Simulation summary

| crystal | symmetry | method | result |
|---|---|---|---|
| ordered LiTa0.5Nb0.5O3 | R-3, rhombohedral | GGA-PBE | unit-cell volume (hexagonal axes, 30 atoms) 325.7 Å³ |
| BaIrNiCu | R3m | mBEEF | volume of the unit cell (hexagonal axes, 12 atoms) 249.8 Å³; volume per atom 20.81 Å³ |
| magnesium zinc oxide (MgZn7O8) | Cm, monoclinic | r²SCAN | unit cell volume 377.9 Å³; number of formula units Z 2; volume per atom 11.81 Å³ |
| potassium tantalum niobium sulfide (K2TaNbS6) | P4/mmm, tetragonal | LDA | cell volume 217.8 Å³; number of formula units Z 1 |
| Li2InScSe3S | P1, triclinic | LDA | unit cell volume 192.9 Å³; number of formula units Z 1 |
| barium lanthanum titanium oxide (Ba3LaTi4O12) | Im-3m, cubic | r²SCAN | unit cell volume (40 atoms) 503.6 Å³ |
| sodium manganese fluoride (NaMnF3) | Pnma, orthorhombic | PBE+U | unit cell volume 265.8 Å³; number of formula units Z 4; volume per atom 13.29 Å³ |
| Yb2GeS4 | P21/m, monoclinic | r²SCAN | volume of the conventional unit cell (Z = 2) 312.8 Å³; volume per atom 22.34 Å³ |
| tantalum platinum germanide (TaPtGe) | Pnma, orthorhombic | r²SCAN | volume of the conventional unit cell (Z = 4) 191.6 Å³; volume per atom 15.97 Å³ |
| Ba-Pt-Zn-Ga compound BaPtZn2Ga | I4mm, tetragonal | HSEsol | volume of the conventional unit cell (10 atoms) 210.7 Å³ |
| B19 TiPt | Pmma, orthorhombic | SevenNet-l3i5 (machine-learned potential) | volume of the conventional unit cell (4 atoms) 62.83 Å³ |
| cerium cadmium fluoride (CeCdF6) | P21/m, monoclinic | r2SCAN+U | conventional cell volume (16 atoms) 203.7 Å³ |